rhombohedral Zr₃Te₂Se in R32, no. 155 | PBEsol | atomic volume 22.1 Å3/atom